Computed values

Task: estimate the HSE06+D3(BJ) result for ZrS3 (P2_1/m).
Answer: cell volume 157.6 Å³, number of formula units Z 2 and volume per atom 19.71 Å³

Task: estimate the DFT-PBEsol result for Ba2MgTe2I2 (I4/mmm).
Answer: cell volume (14 atoms) 539.2 Å³

Q: What does DFT (LDA) give for Sc2Pd3Sn2 (R3m)?
A: The cell volume (hexagonal axes) is 383.8 Å³ and the number of formula units Z is 3.

Q: What does DFT-r2SCAN give for Mg2TiVIr2Zn2 (P-4m2)?
A: The cell volume (Z = 1) is 117.4 Å³.

Task: estimate the DFT-r2SCAN result for La3Li3Bi2Sb2 (I-4).
Answer: cell volume 1049 Å³, number of formula units Z 4 and volume per atom 26.21 Å³

Q: What does r²SCAN+rVV10 give for C12H17Cl2NO4 (P-1)?
A: The cell volume (72 atoms) is 679.0 Å³.

Q: What does GFN1-xTB (tight binding) give for NbW3Se8 (Imm2)?
A: The cell volume (Z = 2) is 443.4 Å³.

Q: What does DFT-r2SCAN give for alpha-CoV2O6?
A: The cell volume is 201.1 Å³ and the number of formula units Z is 2.

Task: estimate the HSE12s result for MnIrCoSi (Imm2).
Answer: cell volume (Z = 2) 102.5 Å³

Task: estimate the DFT-r2SCAN result for Rb3BiF6 (R-3).
Answer: cell volume (hexagonal axes, Z = 6) 1423 Å³ and volume per atom 23.72 Å³

Q: What does DFT-PBEsol give for CsCoO2 (Fd-3m) (remark: doubtful)?
A: The cell volume is 557.9 Å³ and the number of formula units Z is 8.

Task: estimate the SevenNet-0 (machine-learned potential) result for hexagonal La2O2S.
Answer: cell volume (Z = 1) 99.59 Å³

Task: estimate the PET-OMAD-S (machine-learned potential) result for maldonite (Au2Bi).
Answer: cell volume 499.6 Å³ and number of atoms in the cell 24

Q: What does DFT-HSE06 give for Cu2CdI4 (P-42m)?
A: The cell volume (Z = 1) is 240.5 Å³.

Q: What does DFT-PBEsol give for Cr7Si (I4/mmm)?
A: The cell volume is 179.2 Å³, the number of atoms in the cell is 16 and the volume per atom is 11.20 Å³.

Q: What does DFT-PBEsol give for SrPbZrHfO6 (I-4)?
A: The cell volume (Z = 2) is 274.3 Å³.

Q: What does DFT-r2SCAN give for Ra2PdO4 (I4/mmm)?
A: The cell volume is 232.5 Å³ and the number of formula units Z is 2.

Q: What does TM give for NaLaRuH6 (F-43m)?
A: The cell volume is 377.1 Å³ and the number of formula units Z is 4.

Q: What does DFT-r2SCAN give for AuHg8 (R-3m)?
A: The cell volume (hexagonal axes) is 678.5 Å³ and the number of formula units Z is 3.

Q: What does DFT-r2SCAN give for Ti4VB4C3 (P-3m1)?
A: The cell volume is 109.7 Å³, the number of atoms in the cell is 12 and the volume per atom is 9.140 Å³.

Task: estimate the DFT-HSE06 result for Ag4BC (P4/mmm).
Answer: cell volume 88.03 Å³, number of atoms in the cell 6 and volume per atom 14.67 Å³

Q: What does PET-OMat-S (machine-learned potential) give for Ga7P2As3Sb2 (Cm)?
A: The cell volume is 687.8 Å³, the number of formula units Z is 2 and the volume per atom is 24.56 Å³.

Task: estimate the DFT-PBEsol result for Pt2AgCu5 (I4/mmm).
Answer: cell volume (16 atoms) 208.0 Å³ and volume per atom 13.00 Å³

Task: estimate the optPBE-vdW result for ZnAlSbSe (R3m).
Answer: cell volume (hexagonal axes) 329.1 Å³ and number of atoms in the cell 12